At the r2SCAN+rVV10 level, SnPdSrSb (space group Cmcm) shows a Pd NQCC (absolute value) of 20.2 MHz, a max. NQR freq. (Pd) of 5.83 MHz, a tin electric field gradient (V$_{zz}$) of -14.3 ×10²¹ V/m², a quadrupole asymmetry parameter for tin of 0.04, an antimony electric field gradient (V$_{zz}$) of 27.2 ×10²¹ V/m² and a quadrupole asymmetry parameter for antimony of 0.84.

At the r2SCAN+U+rVV10 level, MnIn2SnCl6 (space group R-3) shows a Cl NQCC (absolute value) of 15.1 MHz and a max. NQR freq. (Cl) of 7.56 MHz.

According to r2SCAN+rVV10, NaCs$_{5}$As$_{2}$ (space group P6$_{3}$/mmc) has an As NQCC (absolute value) of 24.7 MHz and a max. NQR freq. (As) of 12.4 MHz.

At the r2SCAN level, CuMgSc (space group P-62m) shows a Mg NQCC (absolute value) of 1.55 MHz and a max. NQR freq. (Mg) of 0.436 MHz.

At the r2SCAN level, MnNaAs (space group P4/nmm) shows a Mn NQCC (absolute value) of 14.5 MHz, a max. NQR freq. (Mn) of 4.36 MHz, an arsenic electric field gradient (V$_{zz}$) of -1.41 ×10²¹ V/m², a quadrupole asymmetry parameter for arsenic of 0.00, an As NQCC (absolute value) of 10.6 MHz and a max. NQR freq. (As) of 5.31 MHz.

At the r2SCAN level, Rb2BO3 (space group P63/mmc) shows an O NQCC (absolute value) of 3.49 MHz and a max. NQR freq. (O) of 0.961 MHz.

According to r2SCAN+U, CuCoP$_{2}$O$_{8}$ (space group P2$_{1}$/m) has a Co NQCC (absolute value) of 151 MHz and a max. NQR freq. (Co) of 30.5 MHz.

At the r2SCAN level, AgMn2InS4 (space group I-42m) shows a S NQCC (absolute value) of 10.2 MHz and a max. NQR freq. (S) of 5.12 MHz.